Computed values

Pb2ZrTiO6 (PZT 50/50) [No. 107]
functional: PBEsol
unit cell volume (20 atoms): 266.6 Å³

Sc4AuIn3 [No. 123]
functional: HSE06
unit cell volume: 172.0 Å³
number of atoms in the cell: 8
volume per atom: 21.51 Å³